DFT results

When GeMnO6Sn in P42nm is calculated with r2SCAN+U, the net magnetization is 0.33 μ_B/atom.
When AuSbSe in Pca21 is calculated with HSE06 with spin-orbit coupling where it matters, the electron effective mass m* is 0.28 m₀.
We ran DFT-r2SCAN on Sr5O4 in I4/m and found that its calculated density is 4.60 g/cm3, its formation energy with respect to competing phases is 94 meV/atom and its crystal binding energy relative to isolated atoms is 4.81 eV/atom.
When InAl4P4Sb in R3m (+2% biaxial strain in the (0001) plane) is calculated with DFT-PBEsol, the reciprocal of the direction-averaged inverse hole effective mass is 0.271 m₀, the total energy per atom referenced to zero strain is 8.577 meV/atom and the average in-plane normal stress (+ tensile, − compressive) is 2.925 GPa.
When F-43m CuI(110) on R-3c Al2O3(0001) is calculated with r2SCAN+rVV10, the work of separation is 0.442 J/m2, the minimum interfacial distance is 1.91 Å and the interfacial dipole is 0.253 eV.
We ran DFT-r2SCAN on LaNiRuP2 in I-4m2 and found that its imaginary dielectric function ε2 (interband only) at 0.5 eV is 71, its imaginary dielectric function ε2 (interband only) at 0.75 eV is 57, its imaginary dielectric function ε2 (interband only) at 1 eV is 39, its imaginary dielectric function ε2 (interband only) at 1.25 eV is 28, its imaginary dielectric function ε2 (interband only) at 1.5 eV is 20 and its imaginary dielectric function ε2 (interband only) at 2 eV is 15.
We ran r2SCAN+rVV10 with HSE06 band edges on Fddd Ag2SeO4(001) on I4/mmm Ba2ZrO4(001) and found that its VBM of the film relative to the substrate is -0.929 eV and its CBM of the film relative to the substrate is -3.50 eV.
We ran SevenNet-0+D3(BJ) (machine-learned potential) on BaBi2O4 (barium bismuth oxide) in R-3m and found that its lowest zone-center optical phonon frequency (negative if imaginary) is 37.27 cm-1.
When the (100) surface of clinoenstatite (MgO3Si) in P21/c (top layer half a plane of Mg, then O, from the bulk band edges) is calculated with DFT-r2SCAN, the CBM depth below vacuum is 0.23 eV.
When SrAg2Te2 (strontium silver telluride) in P-3m1 is calculated with DFT-PBEsol (remark: without LO-TO splitting), the highest-frequency Γ mode without LO–TO splitting is 130 cm-1.
We ran DFT-r2SCAN on ordered Zr0.5Ti0.5Mo7 in Cmmm and found that its imaginary dielectric function ε2 (interband only) at 0.5 eV is 69, its imaginary dielectric function ε2 (interband only) at 0.75 eV is 43, its imaginary dielectric function ε2 (interband only) at 1 eV is 42, its imaginary dielectric function ε2 (interband only) at 1.25 eV is 40, its imaginary dielectric function ε2 (interband only) at 1.5 eV is 34 and its imaginary dielectric function ε2 (interband only) at 2 eV is 30.
When intermetallic VFePt2 in P4/mmm is calculated with DFT-r2SCAN, the principal component of the electric field gradient at the vanadium site is 1.95 ×10²¹ V/m², the η of the EFG at V is 0.00, the absolute value of the nuclear quadrupole coupling constant of vanadium is 2.45 MHz, the highest ν_NQR(V) is 0.525 MHz, the principal component of the electric field gradient at the iron site is 4.74 ×10²¹ V/m² and the η of the EFG at Fe is 0.00.
When intermetallic NaBaIr in R-3m is calculated with DFT-r2SCAN, the Ba 5d PDOS at EF (states/eV/Ba atom) is 0.40 and the Ir 5d PDOS at EF (states/eV/Ir atom) is 0.86.
When intermetallic RuRhPtAl3 in Amm2 is calculated with AM05 (remark: doubtful: it includes the strain energy of another functional's geometry), the formation energy per atom is -0.96 eV/atom.
When ZnNiGaO4 (zinc nickel gallium oxide) in C2/c is calculated with r2SCAN+U, the avg. on-site spring constant k of Zn is 171 N/m, the avg. on-site spring constant k of Ni is 405 N/m, the avg. on-site spring constant k of Ga is 280 N/m and the avg. on-site spring constant k of O is 231 N/m.
When InPS2Se2 in C2 is calculated with r2SCAN+rVV10 shifted to the HSE06 gap, the refractive index nb at 589 nm is 2.61, the refractive index at 589 nm for light polarized almost perpendicular to the bc plane is 2.63 and the refractive index at 9° from [001] at a wavelength of 589 nm is 2.70.
When a nitrogen interstitial in Sr2NbN3 (strontium niobium nitride) in C2/c (at the chemical potential limit most favorable to the defect) is calculated with r2SCAN with HSE06 band edges (remark: further charges may be stable), the formation energy ΔEf with the Fermi level at the center of the bandgap is 1.77 eV.
When the (011) surface of NaGaBr4 in Pnma (ending in Br over Br and Br, from the bulk band edges) is calculated with DFT-HSE06, the CBM depth below vacuum is 3.03 eV.
We ran r2SCAN+SOC on C2MnO6 in R-3 and found that its magnetocrystalline anisotropy constant is 0.047 MJ/m³, its magnetic anisotropy ΔE is 0.027 meV per magnetic atom and its spin magnetization is 0.39 T.
We ran SevenNet-l3i5 (machine-learned potential) on Nb2Sb3Si in P-4m2 and found that its Hill-averaged shear modulus GH is 35.37 GPa, its Young's modulus (Voigt–Reuss–Hill average) is 98.16 GPa, its elastic constant C11 is 169.8 GPa, its elastic constant C12 is 161.4 GPa, its elastic constant C13 is 94.71 GPa and its elastic constant C33 is 272.4 GPa.
When intermetallic NiAu3Al8 in Pm-3m is calculated with optB88-vdW, the volume is 18.0 Å^3/atom.
We ran DFT-r2SCAN on non-crystalline Zr53B25Nb22 (remark: a learned potential made the glass; this method failed its lab check) and found that its κ_tot at 600 K is 9.50 W/m-K.
We ran r2SCANh on Ca2AlBiO6 in I4/m and found that its calculated smallest direct gap is 2.878 eV.
We ran GFN1-xTB (tight binding) on ordered Ga0.5Al0.5P in P3m1 and found that its volume is 21.9 Å^3/atom.